First-principles data

Q: What does r²SCAN give for CsC8 (cesium graphite) [#194]?
A: The density ρ is 2.93 g/cc, the decomposition energy (negative if stable) is 18 meV atom⁻¹, the cohesive energy (E_coh) is 6.91 eV atom⁻¹ and the density of states at the Fermi level is 0.29 per eV per atom.

Q: What does r2SCAN+rVV10 give for Ba2YMnTe5 [Cmc21]?
A: The density of states at the Fermi level with spin-orbit coupling is 0.30 per eV per atom.

Task: estimate the r2SCAN+rVV10 result for BaCeAgTe2Se [#63].
Answer: energy above the ground-state hull 0.0 meV atom⁻¹, cohesive energy (E_coh) 4.53 eV atom⁻¹, density ρ 6.33 g/cc and formation enthalpy with spin-orbit coupling -1.617 eV atom⁻¹

Task: estimate the HSE06 result for ordered AgCd0.5Hg1.5AlS4 [#5].
Answer: orientationally averaged effective hole mass (harmonic average) 0.421 m0 and excess enthalpy over a mechanical mixture of Ama2 AgCd2AlS4 and Ama2 AgHg2AlS4 -1.648 meV atom⁻¹

Task: estimate the r²SCAN result for Sr3MgIn3 [#12].
Answer: shear elastic modulus 14.7 GPa, modulus of elasticity in tension 38.0 GPa, lateral contraction ratio ν 0.29, density ρ 4.40 g/cc, bulk modulus (K) 30.7 GPa and A^U 1.4

Q: What does r2SCAN+rVV10 give for Au3PdIn [P3m1] (remark: doubtful: it includes the strain energy of another functional's geometry)?
A: The formation enthalpy is -0.10 eV atom⁻¹.

Task: estimate the r2SCAN+SOC result for Pt3Mg [#65].
Answer: DOS within ~0.2 eV of EF 0.647 states/eV per atom and average band velocity magnitude at EF 5.075 10⁵ m/s

Task: estimate the r²SCAN result for LiBi(BO3)2 [#148].
Answer: CBM effective mass 1.30 m0